DFT results

Within r2SCAN meta-GGA, Mo3S3Cl (space group R-3) is found to have a net magnetic moment of 0.00 μB/formula unit. Ni₈OSe₁₅ (space group Cm, monoclinic) was studied in r2SCAN meta-GGA (remark: the magnetic order is undecided), where its net magnetic moment equals 0.00 μB/formula unit. Within r2SCAN meta-GGA, TaTc₃O₁₂ (space group Im3̄m, cubic) is found to have a net magnetic moment of 0.00 μB/formula unit. Within r2SCAN meta-GGA, SrIn₃ (space group P6₃/mmc, hexagonal) is found to have a net magnetic moment of 0.00 μB/formula unit.